Al₃Ca₃O₁₄SbSi₂ (P321, trigonal) by DFT-r2SCAN (remark: signs depend on the cell's orientation) -> frequency-doubling coefficient d11 -0.93 pm/V
Ba₂O₅Te₂ (Pm, monoclinic) by DFT-r2SCAN (remark: signs depend on the cell's orientation) -> frequency-doubling coefficient d11 -11.6 pm/V, frequency-doubling coefficient d32 2.21 pm/V, frequency-doubling coefficient d33 -1.26 pm/V, frequency-doubling coefficient d31 -1.10 pm/V, frequency-doubling coefficient d12 -0.47 pm/V, frequency-doubling coefficient d13 -0.34 pm/V